Simulation summary

| crystal | symmetry | system | theory | remark | result |
|---|---|---|---|---|---|
| Y5SbAs4 | Immm | on the lattice of Sc5SbAs4 | GGA-PBEsol | - | density of states within about 0.2 eV of the Fermi energy 0.151 states/eV per atom |
| SiSe | Cmc2_1 | freestanding sheet, number of layers: 1 | vdW-DF-cx | - | cleavage energy Ecl 0.31 J/m^2 |
| La2SiO5(100) deposited on GeSe(100) | - | - | r²SCAN+rVV10 with HSE06 band edges | - | valence band offset of the film with respect to the substrate -2.74 eV; conduction band offset of the film with respect to the substrate 2.17 eV |
| alpha′-CoFe | - | arsenic atom occupying an iron lattice site, 1 out of 16 | GGA-PBEsol | - | density of states within about 0.4 eV of the Fermi energy 0.906 states/eV per atom; spin polarization around the Fermi energy -61.39 %; total spin moment per cell 67.45 Bohr magnetons; maximum local spin moment 2.742 Bohr magnetons |
| CdAuSn | F-43m | - | r²SCAN | - | lowest optical-branch frequency at the BZ center (negative for an imaginary mode) 108.6 cm-1; electron-phonon coupling strength λ 0.385; electronic mean free path at T = 300 K 15.29 nm |
| MgBeSi2P4 | I-4 | - | r²SCAN | - | dω_max/dP 8.2 cm-1/GPa; −d ln ω_max/d ln V 1.39; smallest Gruneisen parameter of phonon modes at 50 cm-1 and above -1.2; bulk modulus B 88 GPa |
| monoclinic Ga2S3 | Cc | Si on Ga's site, site 4a at 0.16 0.4 0.49, in the growth that favours it most | r²SCAN with HSE06 band edges | further charges may be stable | formation energy E_f of the defect with charge +1 for a Fermi level at the top of the valence band -0.75 eV; formation energy E_f of the defect with charge -1 for a Fermi level at the top of the valence band 3.92 eV |
| Sr3TeO6 | P2_1/c | - | r²SCAN | - | net magnetic moment μ 0.00 μ_B/atom |
| AgCuTiTe3 | C2/m | - | r²SCAN+rVV10 | - | linear pressure coefficient of Eg -40.8 meV/GPa; calculated ∂Eg/∂(ln V) 1.82 eV; calculated rate of change of the minimum vertical gap with the natural logarithm of volume 1.60 eV; bulk modulus B 44.6 GPa |
| C14H19IN2 | P-1 | - | HSE06 | - | calculated band gap 4.62 eV |
| In substituting for Al or Ga at the AlN/GaN(0001) interface | - | 2.85×10¹⁴ atoms/cm² | HSE06 | - | site energy when replacing gallium in the interior of GaN, with the main interface site taken as zero 0.14 eV; energy of the impurity replacing Ga in the third atomic layer of GaN with respect to the main interface site 0.14 eV; relative energy (Al site in the 2nd atomic layer of AlN vs. main interface site) 0.00 eV; site energy when replacing aluminum in the interior of AlN, with the main interface site taken as zero 0.01 eV |
| Ti4Hg2InC3 | R3m | - | r²SCAN | - | density ρ 8.30 g cm⁻³; E_hull (compound itself excluded from the hull) 42 meV/atom; cohesive energy Ec 5.17 eV per atom; N(EF) 0.39 per eV per atom |
| MgPtTe | F-43m | - | r²SCAN | - | DOS(EF) (with SOC) 0.12 per eV per atom |
| Hf3Pd | Cmcm | - | r²SCAN | - | average volume per atom 20.5 Å3/atom |
| Mo2AlSi3 | P4mm | - | r²SCAN | - | CIE 1976 lightness 71; a* 0.00; yellowness (b*) -5; C* (CIELAB color) 5 |
| Cs2KRbAg2P2 | Pm | - | AM05 | - | hole effective mass (harmonic mean over directions) 1.673 m_e |
| CdZnSi2As4 | I-4 | at 300 K | r²SCAN | - | phonon frequency below which 50% of the heat is carried for a grain size of 100 nm 62 cm-1; phonon frequency below which 90% of the heat is carried for a grain size of 100 nm 155 cm-1 |
| La4Zr3O12 | P1 | missing zirconium atom, Wyckoff position 1a (0.84, 0.7, 0.46) | r²SCAN with HSE06 band edges | - | no. of unpaired e⁻ (charge -2) 0.00; no. of unpaired e⁻ (charge -4) 0.00 |
| RhVO4 | P2/c | - | SCAN | - | ΔHf -1.89 eV per atom |
| Ti4ON | I4_1md | - | r²SCAN+rVV10 | - | net magnetic moment μ 0.00 μ_B/atom |
| Rh | Cmcm | - | r²SCAN | - | mean Rh Bader volume 13.9 Å^3 |
| HfWSeTe3 | Pm | - | r²SCAN+rVV10 | - | average of the 6 shortest interatomic distances from the W site 2.733 Å |
| Ta5CoSi2 | P-4m2 | cell parameters taken from V5CoSi2 | r²SCAN | - | incompressibility 513 GPa |
| LaCuN | P42/mmc | - | rSCAN | doubtful: it includes the strain energy of another functional's geometry | ΔHf -0.75 eV per atom |
| In2AsP | I-42d | - | r²SCAN+rVV10 | - | G-modulus 31.2 GPa; E 80.7 GPa; Poisson's ratio 0.29; density ρ 5.20 g cm⁻³; bulk modulus B 65.2 GPa; universal elastic anisotropy index 0.69 |
| Pb7STe6 | R-3m | - | GGA-PBEsol | - | ΔHf -0.39 eV per atom |
| SnSe2 on BiITe | - | - | r²SCAN+rVV10 with HSE06 band edges | - | conduction band offset of the top layer with respect to the bottom layer -0.359 eV |
| MgZn2O3 | Cc | at 300 kelvin | r²SCAN | - | lattice thermal conductivity κL of an individual 100 nm crystallite along the a axis 12 W/(m K); lattice thermal conductivity κL of an individual 100 nm crystallite along the b axis 11 W/(m K); intragrain lattice thermal conductivity along c for a grain size of 100 nm 13 W/(m K) |
| Sr2Hf3O8 | C2/m | - | r²SCAN | - | constant-volume temperature coefficient of the bandgap at 300 K -0.80 meV/K; band gap ZPR at fixed lattice parameters -577 meV; explicit electron-phonon contribution to the Eg shift at 300 K (zero-point plus thermal) -706 meV |
| CoC8O4F4·4H2O | P-1 | (101)-oriented surface, top layer H (out of OH), then O (out of OH) and H | r²SCAN+U+rVV10 | - | calculated E_gap at the surface 3.23 eV |
| Er3CuSiS7 | P6_3 | - | r²SCAN | signs depend on the cell's orientation | d33 coefficient for second-harmonic generation 6.92 pm/V; d31 coefficient for second-harmonic generation 0.42 pm/V |
| VOF2 | P1 | - | r²SCAN+U and HSE06 | signs depend on the cell's orientation | e11 0.36 C/m2; e12 0.01 C/m2; e13 0.15 C/m2; e14 0.12 C/m2; e15 -0.07 C/m2; e16 -0.06 C/m2 |